Computed values

CuSO4 (space group Pnma), at 300 K / DFT (r2SCAN) / single-grain lattice thermal conductivity κl (a axis, 100 nm grain) 2.4 W/m-K / κL along b in a single 100 nm grain 2.2 W/m-K / phonon thermal conductivity in the c direction inside one 100 nm grain 1.6 W/m-K
ScCoBC (space group #25), 3 + 3 superlattice / DFT-PBEsol / volume per atom 10.7 A^3/atom
a-C0.85Si0.15 (ρ = 2.106 g/cm³) / r2SCAN+rVV10 (remark: a learned potential made the glass) / system pressure -3.8 GPa
V2O3 (space group #2) / r2SCAN+U / hole effective mass at 8° from the b axis 12 m_0